Calculated properties

[r2SCAN] Ir4Co [R-3m]: unit-cell volume (hexagonal axes, Z = 3) = 206.0 Å³, volume per atom = 13.73 Å³
[r2SCAN] Pt3Fe2Co [Pmm2]: unit-cell volume (Z = 1) = 83.39 Å³, volume per atom = 13.90 Å³